BaMg(SeO4)2 (space group No. 148) | DFT-r2SCAN | K0 52 GPa
K2C6O4Br2·2H2O (space group P21/c) | r2SCAN+rVV10 | K0 24 GPa